Calculations on LaIn₂ [Imma] with derived from r²SCAN and from the RPA on formation and cohesion (on r²SCAN's orbitals) yield a disagreement between the RPA's formation energy and the functional's of 0.09 eV per atom.